rhombohedral Al₄CuCo (R3̄m) | MACE-MPA-0 (machine-learned potential) | unit cell volume (hexagonal axes, Z = 3): 279.3 Å³
monoclinic Ga₃ScO₆ (Cm) | MACE-MPA-0 (machine-learned potential) | unit cell volume: 218.8 Å³ | number of atoms in the cell: 20
triclinic C₈H₁₁Cl₂NPtSe (P1̄) | r²SCAN+rVV10 | unit cell volume (48 atoms): 534.2 Å³ | volume per atom: 11.13 Å³
rhombohedral KGeP (R3m) | r²SCAN+rVV10 | unit cell volume (hexagonal axes): 223.7 Å³ | number of atoms in the cell: 9 | volume per atom: 24.86 Å³
NaBa8Cu3(AsO4)7(SO4) (Pm) | r²SCAN+U | unit cell volume (52 atoms): 901.7 Å³ | volume per atom: 17.34 Å³
orthorhombic GaAuAgMgCa (C222₁) | r²SCAN+SOC | unit cell volume (Z = 4): 424.9 Å³
rhombohedral Ta₂LuN₂ (R3̄m) | DFT (r2SCAN) | unit cell volume (hexagonal axes, Z = 3): 196.1 Å³ | volume per atom: 13.07 Å³
HgUCl4 (C2/c) | r²SCAN+rVV10 | unit cell volume (24 atoms): 795.4 Å³